Simulation summary

HSE06+SOC run on orthorhombic Cu2HgGeTe2S2 in Fmm2, conduction-band electrons finished: 600 K Seebeck coefficient when doped to 1e+18 carriers per cubic centimeter = -353 μV K⁻¹, 600 K Seebeck coefficient when doped to 1e+19 carriers per cubic centimeter = -219 μV K⁻¹, 600 K Seebeck coefficient when doped to 1e+20 carriers per cubic centimeter = -85 μV K⁻¹
r²SCAN run on trigonal BaGaPO in P3m1 finished: magnitude of e²qQ/h at the O site = 4.41 MHz, highest-frequency O NQR line = 1.32 MHz
rVV10 run on hexagonal tin cadmium selenide SnCdSe2 in P6_3mc (remark: without LO-TO splitting) finished: highest optical phonon frequency at Γ = 204 cm^-1
r2SCAN+rVV10 run on I4/mmm In(101) on P-3m1 SnS2(0001) finished: minimum atom–atom distance between film and substrate = 2.93 Å, dipole-induced potential shift at the interface = -1.34 eV
r²SCAN run on non-crystalline (Ta2O5)0.509(Nb2O5)0.246(HfO2)0.246 (remark: a learned potential made the glass) finished: static dielectric constant ε0 = 18.917
HSE06+SOC run on tetragonal Mg3AsN in P4/mbm, holes finished: 300 K Seebeck coefficient when doped to 1e+18 carriers per cubic centimeter = 429 μV K⁻¹, 300 K Seebeck coefficient when doped to 1e+19 carriers per cubic centimeter = 245 μV K⁻¹, 300 K Seebeck coefficient when doped to 1e+20 carriers per cubic centimeter = 102 μV K⁻¹, 300 K Seebeck coefficient when doped to 1e+21 carriers per cubic centimeter = 40 μV K⁻¹
r2SCAN+rVV10 run on SrScAs in I4/mmm finished: reflectance trough wavelength = 650 nm, reflectivity at the bottom of the spectral dip = 21 %
r²SCAN run on rhombohedral Sr3V2O8 (strontium orthovanadate) in R-3m, (10-11) surface finished: surface energy σ = 0.74 J/m²